First-principles data

r2SCAN+D3 run on InSb2S4Cl (C2/m) finished: cell volume V (Z = 4) = 777.6 Å³, volume per atom = 24.30 Å³
MACE-MPA-0 (machine-learned potential) run on hexagonal Fe1 La1 Ni4 (P-6m2, no. 187) finished: unit cell volume (Z = 1) = 88.15 Å³, volume per atom = 14.69 Å³
GFN1-xTB (tight binding) run on 3C-GeC finished: unit cell volume (Z = 4) = 99.36 Å³
r2SCAN+U+rVV10 run on tetragonal Cl6 Fe1 Pd1 Tl2 (I4/mmm, no. 139) finished: volume of the conventional unit cell = 492.4 Å³, number of formula units Z = 2, volume per atom = 24.62 Å³